Computed values

Formula & Symmetry & Case & Theory & Remark & Result & observed \\
\hline
a-Ga₂O₃-ZnO-WO₃ (molar ratio 47.1:35.3:17.6) & - & - & r2SCAN+rVV10 & a learned potential made the glass & density 5.482 g/cm³; Young's modulus 87.095 GPa; mean coordination of the cations 4.547; mean bond length 1.901 Å; formation energy -1.958 eV/atom & - \\
BiSbPo & P3m1 & - & r2SCAN+rVV10 & - & density 8.63 g/cm³; energy above competing phases 21 meV/atom; cohesive energy 2.67 eV/atom; states at Fermi level 0.04 per eV per atom & - \\
HgCd₄Te₅ & R3m & - & r2SCAN+rVV10 & - & density 6.18 g/cm³; energy above competing phases 2 meV/atom; cohesive energy 2.30 eV/atom & - \\
Zr₃Ta₆B₂C & C2/m & - & PBEsol & - & density 11.78 g/cm³; mean distance to the nearest neighbour 2.222 Å; lattice constant a 7.862 Å; lattice constant b 8.739 Å; lattice constant c 5.735 Å; β of the conventional cell 94.79 ° & - \\
Ti2MnCu2Cd2 & I4/mmm & - & r2SCAN & - & density 7.84 g/cm³; energy above competing phases 27 meV/atom; cohesive energy 3.32 eV/atom; states at Fermi level 0.38 per eV per atom & - \\
Mn₂CoAl & F-43m & (110) plane strained biaxially by +3% & r2SCAN & doubtful: the run may have ended in a false, metastable or unconverged electronic or spin state & density 6.076 g/cm³; mean distance to the nearest neighbour 2.536 Å; shortest distance from Mn to its first shell of neighbours 2.526 Å; longest distance from Mn to its first shell of neighbours 2.656 Å & - \\
TlS & Immm & - & r2SCAN+rVV10 & - & density 6.48 g/cm³; energy above competing phases 97 meV/atom; cohesive energy 2.95 eV/atom & TlS (tetragonal, I4/mcm): density 7.61 g/cm³ \\
B20 CoSi & - & (110) plane strained biaxially by +1.5% & r2SCAN & - & density 6.734 g/cm³; mean distance to the nearest neighbour 2.301 Å; shortest distance from Co to its first shell of neighbours 2.289 Å; longest distance from Co to its first shell of neighbours 2.741 Å; strain normal to the (110) plane -1.067 % & unstrained CoSi (B20, P213): density 6.5 g/cm³ \\
a-HfO₂-SiO₂-Ta₂O₅ (molar ratio 91.3:6.2:2.6) & - & - & r2SCAN+rVV10 & a learned potential made the glass & density 8.99 g/cm³ & - \\
Zn₂Al₂S₅ & C2 & - & r2SCAN & - & density 3.09 g/cm³; energy above competing phases 16 meV/atom; cohesive energy 3.90 eV/atom & - \\
MgFeV₄O₁₂ & P2/m & - & r2SCAN+U & - & density 3.90 g/cm³; energy above competing phases 15 meV/atom & - \\
Gd₃Si₂O₈Br & Ima2 & - & r2SCAN & - & density 6.16 g/cm³; energy above competing phases 0 meV/atom; cohesive energy 6.63 eV/atom & - \\